Calculated properties

[r2SCAN meta-GGA] K2AgF4 in P21/c: mean-field transition temperature T_MF = 4.1 K, Curie–Weiss temperature = 4.1 K [measured: Curie-Weiss temperature = 1 K (β, Na2CuF4 type)]
[r2SCAN meta-GGA] A15 Ta₃Au: mean-field transition temperature T_MF = 18 K, Curie–Weiss temperature = 18 K, magnon bandwidth = 86 meV
[r2SCAN meta-GGA] Li5ReO5 in C2/m (remark: With all its spins parallel, the crystal lies 49 meV per spin above this order in r2SCAN, which is far less than in the model. So its spins don't follow the model, and none of these values can be relied on): mean-field transition temperature T_MF = 818 K, Curie–Weiss temperature = -695 K, magnon bandwidth = 299 meV, spin-wave velocity along the fastest direction = 170 km/s
[r2SCAN meta-GGA] Zr₃MnRh₂ in P4/mmm: mean-field transition temperature T_MF = 1410 K, Curie–Weiss temperature = 1370 K, magnon bandwidth = 469 meV
[r2SCAN meta-GGA] Sc₅CoRu₄ in P4/mmm: mean-field transition temperature T_MF = 600 K, Curie–Weiss temperature = 600 K
[r2SCAN meta-GGA] Ba₂FeInO₅ in Imma: mean-field transition temperature T_MF = 892 K, Curie–Weiss temperature = -893 K, magnon bandwidth = 98 meV, spin-wave velocity along the fastest direction = 44 km/s, spin-wave velocity along the slowest direction = 3.7 km/s
[r2SCAN meta-GGA] CaFeO2Cl in C2/m: mean-field transition temperature T_MF = 652 K
[r2SCAN meta-GGA] La₂CoAgGa in P2₁/m: mean-field transition temperature T_MF = 916 K, Curie–Weiss temperature = 916 K, magnon bandwidth = 1060 meV
[r2SCAN meta-GGA] Ti₅CoSb₃ in P6₃/mcm (remark: With all its spins parallel, the crystal lies 4.5 meV per spin above this order in r2SCAN, which is far less than in the model. So its spins don't follow the model, and none of these values can be relied on): mean-field transition temperature T_MF = 295 K
[r2SCAN+U+rVV10] K₂LiVBr₆ in C2/m: mean-field transition temperature T_MF = 6.0 K, Curie–Weiss temperature = -2.6 K, magnon bandwidth = 2.3 meV, spin-wave velocity along the fastest direction = 1.1 km/s, spin-wave velocity along the slowest direction = 0.08 km/s
[r2SCAN+U+rVV10] fluckite CaMn(HAsO₄)₂·2H₂O: mean-field transition temperature T_MF = 6.4 K, Curie–Weiss temperature = -9.8 K, magnon bandwidth = 0.78 meV
[r2SCAN meta-GGA] CuFe₂S₄ in R3m: mean-field transition temperature T_MF = 374 K, Curie–Weiss temperature = 283 K
[r2SCAN+U] LaTi(PO4)2 in C2: mean-field transition temperature T_MF = 2.4 K, Curie–Weiss temperature = -1.7 K
[r2SCAN meta-GGA] Ti2MnPtC in P4/mmm: mean-field transition temperature T_MF = 772 K
[r2SCAN meta-GGA] TaV₂Te₆ in C2/m (remark: With all its spins parallel, the crystal lies 4.1 meV per spin above this order in r2SCAN+rVV10, which is far less than in the model. So its spins don't follow the model, and none of these values can be relied on): mean-field transition temperature T_MF = 478 K, magnon bandwidth = 198 meV
[r2SCAN meta-GGA] Y₃AlVS₇ in P6₃: mean-field transition temperature T_MF = 416 K, magnon bandwidth = 84 meV, spin-wave velocity along the fastest direction = 40 km/s
[r2SCAN meta-GGA] AcMnO₂S in Cmcm: mean-field transition temperature T_MF = 326 K, Curie–Weiss temperature = -373 K, magnon bandwidth = 41 meV, spin-wave velocity along the fastest direction = 16 km/s
[r2SCAN meta-GGA] Ca₂MnAs₂ in Ibam: mean-field transition temperature T_MF = 905 K, Curie–Weiss temperature = -969 K, magnon bandwidth = 98 meV, spin-wave velocity along the fastest direction = 45 km/s
[r2SCAN meta-GGA] K₃Na₂IrO₆ in C2/m: mean-field transition temperature T_MF = 143 K, Curie–Weiss temperature = 143 K, magnon bandwidth = 67 meV
[r2SCAN+U] Rb₂Cu(CO₃)₂ in C2/m: mean-field transition temperature T_MF = 235 K, Curie–Weiss temperature = -235 K, magnon bandwidth = 121 meV, spin-wave velocity along the fastest direction = 91 km/s
[r2SCAN meta-GGA] BaCaMnSe₃ in Cmcm: mean-field transition temperature T_MF = 172 K, Curie–Weiss temperature = -237 K, magnon bandwidth = 21 meV, spin-wave velocity along the fastest direction = 14 km/s, spin-wave velocity along the slowest direction = 1.1 km/s
[r2SCAN meta-GGA] TiW in Fd-3m: mean-field transition temperature T_MF = 336 K, Curie–Weiss temperature = 336 K, magnon bandwidth = 538 meV
[r2SCAN meta-GGA] IrO2 in Pa-3: mean-field transition temperature T_MF = 183 K, Curie–Weiss temperature = 183 K, magnon bandwidth = 277 meV
[r2SCAN meta-GGA] Mg6MnS8 in Fm-3m: mean-field transition temperature T_MF = 11 K, Curie–Weiss temperature = -33 K, magnon bandwidth = 3.8 meV, spin-wave velocity along the fastest direction = 3.0 km/s